Computed values

Calculations on N substituting for Se (NSe) in Pt₂Se₃Tl in #164 (at the defect's most favorable μ limit) with r2SCAN with HSE06 band edges yield an E_form (E_F at midgap) of 3.27 eV.
With HSE, we obtain for GaNi₂Ti₃ in #123 a density of states within about 0.4 eV of the Fermi energy of 0.667 states/eV per atom.
With r2SCAN+rVV10, we obtain for Mo3VSe4Te4 in Pm (-3% uniaxial strain along [010]) a volume per atom of 22.9 Å3/atom.
Calculations on CaCrAl11 in C2/m with r²SCAN yield a plasma frequency ω_p of 3.74 eV, a √⟨v_F²⟩ of 5.03 ×10⁵ m/s, a figure of merit ρ_0λ of 19.3 ×10⁻¹⁶ Ω m², a lowest Drude plasma frequency of 2.89 eV, an ω_p,max of 4.47 eV and a ρλ product along the best axis of 14.7 ×10⁻¹⁶ Ω m².
Calculations on Co₂Sc₂Ti in #15 with r²SCAN yield an average Co spin magnetic moment within the atomic sphere of 0.20 μB.
With r²SCAN, we obtain for Pt₂SrY in #123 a C11 of 130 GPa, a C12 of 54.7 GPa, a C13 of 49.6 GPa, a C33 of 139 GPa, a C44 of 27.5 GPa and a C66 of 34.7 GPa.
Calculations on Li₄Nb₃O₁₂Ta in #146 with r²SCAN yield a pressure coefficient of the highest-frequency mode of 3.0 cm-1/GPa, a mode Grüneisen parameter of the highest-frequency phonon of 0.41, a minimum phonon Gruneisen parameter with a low-frequency cutoff of 50 cm-1 of 0.18 and an elastic bulk modulus of 120 GPa.
With r2SCAN+rVV10, we obtain for BaMg₂P₄SrZn₂ in #164 a volume per atom of 22.4 Å3/atom.
Calculations on InGeIBr4 in C2/m with HSE yield a calculated bandgap in the monolayer limit of 3.02 eV.
Calculations on HgK₂SSe₃Sn in #8 with v2-sregTM (remark: doubtful) yield a hole effective mass (harmonic mean over directions) of 1.190 m_e.
Calculations on CB electrons in As₂GaK₂Na in #72 with HSE06 + SOC yield a highest power factor normalised by the relaxation time at 300 K with a Seebeck coefficient of magnitude no less than 100 microvolts per K of 1.6 ×10¹⁰ W/(m K² s).
With r²SCAN, we obtain for HfMgP₄Sc₂ in #10 a N_3d(E_F) of Sc in states/(eV·Sc atom) of 0.13, a N_5d(E_F) of Hf in states/(eV·Hf atom) of 0.18 and a N_3p(E_F) of P in states/(eV·P atom) of 0.11.